Computed values

Compound & Symmetry & Theory & Remark & Result \\
\hline
HfTi2Fe3IrRh2Ga3 & Cm & PBEsol & - & volume of the conventional unit cell 319.6 Å³; number of atoms in the cell 24 \\
Sn$_2$GeS$_6$ & R-3 & vdW-DF-C09 & - & volume of the conventional unit cell (hexagonal axes, 27 atoms) 570.9 Å³ \\
NaLiZnS$_2$ & P3m1 & HSE06 & - & volume of the conventional unit cell 92.15 Å³; number of formula units Z 1 \\
orthorhombic BiNiO3 & Pnma & PET-OMat-S (machine-learned potential) & - & volume of the conventional unit cell 239.0 Å³; number of formula units Z 4 \\
CuAlO2 & P3m1 & PBE & - & volume of the conventional unit cell 45.81 Å³; number of atoms in the cell 4 \\
molybdenum diphosphide & C2/m & PET-OMAD-S (machine-learned potential) & - & volume of the conventional unit cell 171.8 Å³; number of formula units Z 4; volume per atom 14.32 Å³ \\
WMo$_3$S$_6$Se$_2$ & Pmm2 & vdW-DF-cx & - & volume of the conventional unit cell 220.8 Å³; number of formula units Z 1 \\
Fe$_2$PtNi & R-3m & EAM (force field) & - & volume of the conventional unit cell (hexagonal axes, 12 atoms) 143.6 Å³ \\
Al$_4$Bi$_2$AsSb & P-42m & PBEsol & - & volume of the conventional unit cell 230.4 Å³; number of formula units Z 1 \\
NiMn & R-3m & PBEsol & - & volume of the conventional unit cell (hexagonal axes) 123.9 Å³; number of formula units Z 6; volume per atom 10.32 Å³ \\
WVGe$_2$ & Pmm2 & PET-OMAD-S (machine-learned potential) & - & volume of the conventional unit cell (4 atoms) 59.23 Å³; volume per atom 14.81 Å³ \\
RbNaPrNbO$_5$ & P4/nmm & r2SCAN & - & volume of the conventional unit cell (18 atoms) 279.9 Å³ \\
zinc-blende InSb & F-43m & r²SCAN+rVV10 & - & volume of the conventional unit cell 277.3 Å³; number of formula units Z 4; volume per atom 34.66 Å³ \\
lutetium tantalate & P-4m2 & PBE & doubtful & volume of the conventional unit cell (Z = 1) 68.77 Å³; volume per atom 11.46 Å³ \\
Ba$_3$PdO & Pnma & r²SCAN+rVV10 & - & volume of the conventional unit cell (Z = 4) 587.0 Å³; volume per atom 29.35 Å³ \\
CdBeSSe & P3m1 & r²SCAN+D3(BJ) & - & volume of the conventional unit cell (Z = 3) 249.2 Å³; volume per atom 20.77 Å³ \\
ScPO4·2H2O & P21/c & r2SCAN & - & volume of the conventional unit cell 497.3 Å³; number of atoms in the cell 48 \\
Ir$_3$S$_8$ & R-3 & PBEsol & - & volume of the conventional unit cell (hexagonal axes, Z = 3) 533.6 Å³ \\
VWGe$_4$ & C2/m & PET-MAD-S 1.6 (machine-learned potential) & - & volume of the conventional unit cell 176.4 Å³; number of formula units Z 2; volume per atom 14.70 Å³ \\
BaRaCaTeO$_6$ & F-43m & r2SCAN & - & volume of the conventional unit cell 606.4 Å³; number of formula units Z 4 \\
Li2MgMn3GeAs2 & Cmme & r2SCAN & - & volume of the conventional unit cell 627.8 Å³; number of atoms in the cell 36 \\
V$_4$CN$_3$ & P2/m & MACE-MPA-0 (machine-learned potential) & - & volume of the conventional unit cell 69.38 Å³; number of formula units Z 1 \\
Cs$_2$PtH$_6$ & Fm-3m & vdW-DF & - & volume of the conventional unit cell (36 atoms) 757.5 Å³; volume per atom 21.04 Å³ \\
LaW$_3$O$_9$ & P4/mmm & r2SCAN & - & volume of the conventional unit cell (Z = 1) 175.6 Å³ \\